Simulation summary

trigonal CuBiNF [P3m1] / PET-MAD-S 1.6 (machine-learned potential) / cell volume (4 atoms) 67.87 Å³
magnesium oxide / PET-OMat-S (machine-learned potential) / cell volume 77.14 Å³ / number of atoms in the cell 8
tetragonal MgAgZn2 [I-4m2] / PET-OMat-S (machine-learned potential) / cell volume 134.0 Å³ / number of atoms in the cell 8
Ruddlesden-Popper strontium orthostannate [I4/mmm] / SCAN / cell volume (Z = 2) 207.7 Å³